First-principles data

Al on Ge's site in MgGa2GeN4 [I-42m] was studied in r2SCAN with HSE06 band edges (remark: further charges may be stable), where its 300 K emission peak width (FWHM) for capture of a CBM electron by the 0 charge state equals 0.49 eV.

Within r2SCAN+rVV10, AuBa2P [Fm-3m, cubic] is found to have a volume of 29.9 Å^3/atom.

AsSSe2Zn [P-1, triclinic] was studied in HSE06+D3(BJ), where its min. optical phonon freq. at Γ (imag. as negative) equals 44.98 1/cm.

Within r2SCAN+U+rVV10, Br6Cu2V [C2/c, monoclinic] is found to have an average Bader volume of Cu of 14.0 Å^3, an average Bader volume of V of 10.3 Å^3 and an average Bader volume of Br of 33.0 Å^3.

Li substituting for Sr in ordered Sr0.75Ca0.25HfO3 [Pm, monoclinic] (Wyckoff position 1a at (0.48, 0, 0.51), chemical potentials most favourable to the defect) was studied in r2SCAN with HSE06 band edges, where its defect formation energy at the valence band maximum (q = +1) equals 1.70 eV, its defect formation energy at the valence band maximum (q = 0) equals 2.23 eV and its defect formation energy at the valence band maximum (q = -1) equals 3.09 eV.

Within PBEsol, the CoTi4Zr (1 1 0) surface [P4/mmm, tetragonal] (thickness t = 4.2 Å) (remark: doubtful) is found to have a largest atomic spin magnetic moment of 0.000 μ_B.

C22H18N4O4 [P-1, triclinic] was studied in r2SCAN+rVV10, where its minimum H–N interatomic distance equals 1.01 angstrom, its minimum C–H interatomic distance equals 1.08 angstrom, its minimum C–O interatomic distance equals 1.25 angstrom, its minimum C–N interatomic distance equals 1.33 angstrom and its minimum C–C interatomic distance equals 1.37 angstrom.

ferroaxinite (Al2BCa2FeHO16Si4) was studied in r2SCAN+U, where its average Bader volume of Ca equals 12.2 Å^3, its average Bader volume of Fe equals 10.7 Å^3, its average Bader volume of Al equals 3.2 Å^3, its average Bader volume of H equals 1.7 Å^3, its average Bader volume of Si equals 2.8 Å^3 and its average Bader volume of B equals 1.2 Å^3.

ordered Ta0.5Nb0.5S2 [P-6m2, hexagonal] was studied in r2SCAN+rVV10, where its bare conduction-electron plasma energy Ep equals 1.97 eV, its minimum unscreened plasma energy over polarizations equals 1.07 eV, its lowest plasmon energy equals 0.70 eV, its spectral width of the transmission window above the plasmon equals 0.79 eV, its opaque-surface solar absorptance α_sol equals 71 % and its visible light transmittance of a 10 nm film equals 56 %.

Mg on Pm's site in Cs3Pr2PmS6 [C2/m] was studied in HSE06 (remark: 4f levels left out), where its E(3+/1+) - E_VBM equals 0.68 eV, its E_CBM - E(3+/1+) equals 2.32 eV, its E(1+/1-) - E_VBM equals 0.96 eV and its E_CBM - E(1+/1-) equals 2.05 eV.

Ba8O24Sb4Zr3 [I4/mmm, tetragonal] (temp. 600 K) was studied in r2SCAN, where its a-axis lattice thermal conductivity of a single 100 nm grain equals 2.0 W m-1 K-1, its lattice thermal conductivity along the b axis within a single 100 nm grain equals 2.0 W m-1 K-1 and its lattice thermal conductivity κL of an individual 100 nm crystallite along the c axis equals 1.7 W m-1 K-1.

YAgInSn [Pmmm] was studied in r2SCAN, where its real part of the relative permittivity at 633 nm equals -13 and its imaginary part of the dielectric function at 633 nm equals 25.